First-principles data

## Mg2AuSn (P4/mmm)
r²SCAN results
volume-normalised absorption cross-section of a small spherical particle in water over 400–700 nm: 12 μm²/μm³
volume-normalised absorption cross-section of a small spherical particle in water over 700–1350 nm: 1.2 μm²/μm³

## Mg4PtGa3 (Pmm2)
r²SCAN results
volume-normalised absorption cross-section of a small spherical particle in water over 400–700 nm: 12 μm²/μm³
volume-normalised absorption cross-section of a small spherical particle in water over 700–1350 nm: 3.2 μm²/μm³

## Pd2Cu2Au (C2/m)
r²SCAN results
volume-normalised absorption cross-section of a small spherical particle in water over 400–700 nm: 20 μm²/μm³
volume-normalised absorption cross-section of a small spherical particle in water over 700–1350 nm: 4.6 μm²/μm³

## La6Zn2Al (Immm)
r²SCAN results
volume-normalised absorption cross-section of a small spherical particle in water over 400–700 nm: 19 μm²/μm³
volume-normalised absorption cross-section of a small spherical particle in water over 700–1350 nm: 4.0 μm²/μm³

## Mg2TaAl5 (I4/mmm)
r²SCAN results
volume-normalised absorption cross-section of a small spherical particle in water over 400–700 nm: 8.9 μm²/μm³
volume-normalised absorption cross-section of a small spherical particle in water over 700–1350 nm: 3.4 μm²/μm³

## La3Au2Ge2 (C2/m)
r²SCAN results
volume-normalised absorption cross-section of a small spherical particle in water over 400–700 nm: 18 μm²/μm³
volume-normalised absorption cross-section of a small spherical particle in water over 700–1350 nm: 6.8 μm²/μm³

## BaSr2Al5 (P63/mmc)
r²SCAN results
volume-normalised absorption cross-section of a small spherical particle in water over 400–700 nm: 17 μm²/μm³
volume-normalised absorption cross-section of a small spherical particle in water over 700–1350 nm: 5.9 μm²/μm³

## Zr4N3 (C2/m)
r²SCAN results
volume-normalised absorption cross-section of a small spherical particle in water over 400–700 nm: 16 μm²/μm³
volume-normalised absorption cross-section of a small spherical particle in water over 700–1350 nm: 4.9 μm²/μm³